Simulation summary

Formula & Space group & System & Functional & Result \\
\hline
Cu$_3$Sn & Pm-3m, no. 221 & - & r2SCAN & nearest neighbours (Cu–Cu) 2.71 Å; nearest neighbours (Cu–Sn) 2.71 Å \\
film of hexagonal niobium disilicide (10-10) on orthorhombic magnesium silicon nitride (100) & - & - & r2SCAN+rVV10 & shortest distance across 1.85 Å; interface dipole 0.629 eV \\
β-GeSe2 & P21/c & N on Se's site, site 4e at 0.43 0.17 0.4, in the growth that favours it most & r2SCAN+rVV10 with HSE06 band edges & formation energy with Fermi level at valence band top (charge +3) 2.76 eV; formation energy with Fermi level at valence band top (charge +2) 2.81 eV; formation energy with Fermi level at valence band top (charge +1) 2.30 eV; formation energy with Fermi level at valence band top (charge 0) 2.78 eV; formation energy with Fermi level at valence band top (charge -1) 3.59 eV \\
LaYNi4In2 & P-6m2 & - & PET-OMat-S (machine-learned potential) & lowest optical phonon at the zone centre (negative if imaginary) 71.85 cm⁻¹ \\